| crystal | space group | system | experiment | theory | remark | result |
|---|---|---|---|---|---|---|
| VCo2Ir | P4/mmm | - | - | r2SCAN + spin-orbit coupling | - | orbital magnetic moment of cobalt with spins along c 0.062 μB; orbital magnetic moment of iridium with spins along c 0.040 μB; orbital moment of Co for a-axis magnetisation 0.063 μB |
| NbPd5Al | P4/mmm | - | - | r2SCAN | - | Al quadrupolar coupling constant C_Q (absolute value) 0.992 MHz; highest zero-field quadrupole resonance frequency of the Al nuclei 0.298 MHz |
| LiCa₂PSe | P4/mmm | -4.5% (001) biaxial strain | - | PET-OMat-S (machine-learned potential) | - | volume per atom 24.3 A^3/atom |
| Y₂V₂O₇ | P1̄ | T/K = 300 | - | r2SCAN+U | - | third-order force as a percentage of the second-order force for classical thermal displacements 16; four-phonon share of heat-carrying phonon scattering in per cent 6; percentage of lattice thermal conductivity from wave-like tunnelling 6 |
| zincblende zinc monoxide | - | - | band gap 3.27 eV (zinc blende) | r2SCAN + spin-orbit coupling | - | band gap E_g including spin-orbit coupling (r2SCAN) 1.10 eV |
| Ta5WMn4 | P4/mmm | at 12 GPa | - | LDA | - | N(E) within ~0.2 eV of E_F 0.521 states/eV per atom |
| Li3Mg2US6 | C2/m | - | - | r2SCAN shifted to the HSE06 gap | - | refractive index along c* at a wavelength of 589 nm 2.39; RI at 589 nm (along b) 2.47; n (E ∥ a, λ = 589 nm) 2.47 |
| Ba4BiSbO | I4mm | electrons | - | HSE06 + spin-orbit coupling | - | thermopower S with 1e+18 carriers/cm³ at 900 K -385 μV K⁻¹; thermopower S with 1e+19 carriers/cm³ at 900 K -297 μV K⁻¹; thermopower S with 1e+20 carriers/cm³ at 900 K -142 μV K⁻¹ |
| BaY₂NiO₅ | Immm | - | - | r2SCAN+U | - | hull distance 9 meV/atom; mass per unit volume 6.11 g/cm³ |
| Ce₂NpO₆ | P3̄m1 | - | - | r2SCAN | - | calculated minimum direct band gap 0.59 eV |
| double perovskite Sr₂InTaO₆ | - | - | - | Boltzmann equation in r2SCAN | - | relative coherence contribution to the lattice thermal conductivity at 300 K (BTE, r2SCAN) 12.63 %; lattice thermal conductivity anisotropy ratio κ_max/κ_min at 300 K (BTE, r2SCAN) 1.06; r2SCAN BTE phonon thermal conductivity κ_ph in the direction of poorest heat conduction at 300 K 3.96 W/mK; mean relative phonon linewidth at 300 K (r2SCAN) 2.8 %; avg. lattice thermal conductivity (LTC) at 300 K with the r2SCAN meta-GGA 4.07 W/mK |
| CoCr₂O₄ (100)/SnF₃ (100) stack | - | - | - | r2SCAN+rVV10 | - | interfacial work of separation 1.35 J/m²; minimum distance across the interface d_min 1.95 angstrom |
| CsErP₄O₁₂ | P2₁/c | - | - | r2SCAN | 4f levels left out | band gap pressure coefficient 73.5 meV/GPa; calculated dE_g/d ln V -4.82 eV; calculated change in the smallest direct energy gap per unit volumetric strain -4.87 eV; K 65.5 GPa |
| amorphous O₀.₆₆₆₇Hf₀.₃₃₃₃ | - | osmium at the hafnium position | - | HSE06 | this method missed its lab check; a learned potential made the glass | standard deviation over sites of the vertical charge transition level above the VBM, charge +2 to +1 0.34 eV; standard deviation over sites of the vertical charge transition level above the VBM, charge +1 to +2 0.21 eV; standard deviation over sites of the vertical charge transition level above the VBM, charge +1 to 0 0.13 eV; standard deviation over sites of the vertical charge transition level above the VBM, charge 0 to +1 0.17 eV; standard deviation over sites of the vertical charge transition level above the VBM, charge 0 to -1 0.19 eV; standard deviation over sites of the vertical charge transition level above the VBM, charge -1 to 0 0.24 eV |
| CdGaBiTe | R3m | - | - | LDA | - | N(E) within ~0.4 eV of E_F 0.076 states/eV per atom |
| AgCuAl₂Te₄ | I4̄2m | - | - | r2SCAN and r2SCAN+rVV10 | signs depend on the cell's orientation | clamped-ion electro-optic coefficient r63 2.45 pm/V; clamped-ion electro-optic coefficient r41 2.33 pm/V |